Calculated properties

[r2SCAN+rVV10] ordered MgTe0.5Se0.5 (P63/mmc): computed least direct gap = 2.11 eV